{"formula": "CsAgAu₂S₂", "sg": "Cmcm", "xc": "r2SCAN+rVV10", "volume of the unit cell [Å³]": 691.4, "number of formula units Z": 4}
{"formula": "Sc₂In₄O₉", "sg": "P-3c1", "xc": "r2SCAN meta-GGA", "volume of the unit cell (Z = 2) [Å³]": 372.3, "volume per atom [Å³]": 12.41}
{"formula": "InGaBP₃", "sg": "Imm2", "xc": "PET-OMat-S (machine-learned potential)", "volume of the unit cell [Å³]": 228.2, "number of atoms in the cell": 12}
{"formula": "BaNiZrS₃", "sg": "Cmcm", "xc": "r2SCAN meta-GGA", "volume of the unit cell [Å³]": 496.3, "number of formula units Z": 4}
{"formula": "Mg3AlN3", "sg": "P4/mmm", "xc": "TPSS", "volume of the unit cell [Å³]": 83.83, "number of formula units Z": 1, "volume per atom [Å³]": 11.98}
{"formula": "Y₂Ni₃", "sg": "Cmce", "xc": "PET-OMAD-S (machine-learned potential)", "volume of the unit cell (Z = 4) [Å³]": 337.3, "volume per atom [Å³]": 16.86}
{"formula": "Al₄AsSb₃", "sg": "P-43m", "xc": "DFT (PBEsol)", "volume of the unit cell [Å³]": 220.0, "number of formula units Z": 1}
{"formula": "ZrNiAuSi₂", "sg": "I-4m2", "xc": "AM05", "volume of the unit cell [Å³]": 151.0, "number of atoms in the cell": 10, "volume per atom [Å³]": 15.10}